Calculated properties

Calculations on BiSnNi2 [Pmmn] with DFT-r2SCAN yield a N(EF) including spin-orbit coupling of 0.57 per eV per atom.
With DFT-r2SCAN, we obtain for Th2Rh5Ge2 [P4/mmm] a N(EF) including spin-orbit coupling of 0.36 per eV per atom.
Calculations on VIrTe4 [Cm] with r2SCAN+rVV10 yield a N(EF) including spin-orbit coupling of 0.46 per eV per atom.
Calculations on Sn3Sr5F [I4/mcm] with DFT-r2SCAN yield a N(EF) including spin-orbit coupling of 0.46 per eV per atom.
Calculations on Y2CuSn [Amm2] with DFT-r2SCAN yield a N(EF) including spin-orbit coupling of 0.51 per eV per atom.
Calculations on SnNi2Hf2 [P42/mnm] with DFT-r2SCAN yield a N(EF) including spin-orbit coupling of 0.42 per eV per atom.
Calculations on Fe4U3Ge4 [Immm] with DFT-r2SCAN yield a N(EF) including spin-orbit coupling of 0.93 per eV per atom.
With DFT-r2SCAN, we obtain for Cs3HgSn4 [Pmmn] a N(EF) including spin-orbit coupling of 0.37 per eV per atom.